We ran r2SCAN on a-Co₈₂Zr₁₈ (remark: a learned potential made the glass; this method failed its lab check) and found that its lattice component of the thermal conductivity at 300 K is 0.83 W m-1 K-1.